Task: estimate the HSE06+D3 result for a 2D sheet of copper tin bromide Cu2SnBr6 (space group R-3, #148) (number of layers: 3).
Answer: cleavage energy 0.19 J/m²

Task: estimate the rVV10 result for a 2D sheet of magnesium iodide MgI2 (space group P3m1, #156) (1 ML).
Answer: cleavage energy 0.25 J/m²

Task: estimate the r2SCAN+D3(BJ) result for a 2D sheet of zirconium tin sulfide ZrSnS4 (space group Cm, #8) (number of layers: 4).
Answer: cleavage energy 0.32 J/m²

Q: What does rev-vdW-DF2 give for a 2D sheet of lead tin telluride PbSnTe2 (space group Amm2, #38) (number of layers: 2)?
A: The cleavage energy is 0.46 J/m².

Task: estimate the rVV10 result for a sheet of SnGeO3 (space group R-3) (1 layer).
Answer: cleavage energy 0.34 J/m²

Task: estimate the r2SCAN+D3(BJ) result for a sheet of AgInP2Se6 (space group P-31c) (2 layers).
Answer: cleavage energy 0.32 J/m²

Task: estimate the rVV10 result for a 2D sheet of yttrium gallium iodide YGaI4 (space group C2/m, #12) (number of layers: 3).
Answer: cleavage energy 0.25 J/m²

Task: estimate the r2SCAN+D3(BJ)-ATM result for a 2D sheet of CaOCl (space group C2/m, #12) (number of layers: 2).
Answer: cleavage energy 0.19 J/m²

Task: estimate the rVV10 result for a 2D sheet of Bi2PoSe2 (space group R3m, #160) (number of layers: 3).
Answer: cleavage energy 0.60 J/m²

Task: estimate the r2SCAN+D3(BJ) result for a 2D sheet of UNI (space group P4/nmm, #129) (1 ML).
Answer: cleavage energy 0.31 J/m²

Task: estimate the vdW-DF result for a 2D sheet of scandium tantalum sulfide ScTaS4 (space group P2/m, #10) (1 ML).
Answer: cleavage energy 0.34 J/m²

Q: What does rVV10 give for a 2D sheet of Hf3Zr2S8Te2 (space group Cm, #8) (1 ML)?
A: The cleavage energy is 0.34 J/m².

Task: estimate the HSE06+D3 result for a 2D sheet of ScSbSeTe2 (space group C2/m, #12) (number of layers: 2).
Answer: cleavage energy 0.23 J/m²

Task: estimate the PET-MAD-S 1.6+D3(BJ) (machine-learned potential) result for a 2D sheet of ScTeI (space group Pmmn, #59) (number of layers: 2).
Answer: cleavage energy 0.25 J/m²

Q: What does HSE06+D3 give for a 2D sheet of scandium selenide ScSe2 (space group P-1, #2) (number of layers: 3)?
A: The cleavage energy is 0.30 J/m².

Task: estimate the PET-MAD-S 1.6+D3(BJ) (machine-learned potential) result for a sheet of HfZrSSe3 (space group Cm) (3 layers).
Answer: cleavage energy 0.35 J/m²

Q: What does rVV10 give for a 2D sheet of CaBiBS4 (space group C2/m, #12) (number of layers: 2)?
A: The cleavage energy is 0.46 J/m².

Task: estimate the r2SCAN+D3(BJ) result for a 2D sheet of ScAgP2Se6 (space group P-31c, #163) (1 ML).
Answer: cleavage energy 0.30 J/m²

Q: What does r2SCAN+D3(BJ) give for a sheet of Cu2Bi2O2SSe (space group P4mm) (3 layers)?
A: The cleavage energy is 2.73 J/m².

Q: What does r2SCAN+rVV10 give for a 2D sheet of InSbS4 (space group P2/m, #10) (number of layers: 2)?
A: The cleavage energy is 0.29 J/m².

Task: estimate the r2SCAN+rVV10 result for a 2D sheet of calcium cadmium iodide Ca2CdI6 (space group P-31m, #162) (1 ML).
Answer: cleavage energy 0.17 J/m²

Task: estimate the r2SCAN+rVV10 result for a sheet of Mo2S2SeTe (space group C2/m) (3 layers).
Answer: cleavage energy 0.37 J/m²

Task: estimate the rVV10 result for a 2D sheet of Hf3SnSe6Te2 (space group Cm, #8) (1 ML).
Answer: cleavage energy 0.37 J/m²

Task: estimate the PET-OMat-S+D3(BJ) (machine-learned potential) result for a sheet of PdSe6I2 (space group P-1) (1 layer) (remark: doubtful: it relaxed to a cell whose proportions differ from the given one's by over 8%).
Answer: cleavage energy 0.43 J/m²